Simulation summary

With r2SCAN+rVV10, harmonic, we obtain for In₃Se₄ (space group R3̄m, rhombohedral) an ω_upper/ω_lower of the lowest phonon gap (r2SCAN, 1 if none) of 1.04, a zero-point energy (ZPE) calculated with r2SCAN of 22.2 meV per atom and a harmonic vibrational entropy at 298 K from r2SCAN of 294.7 J/(mol K).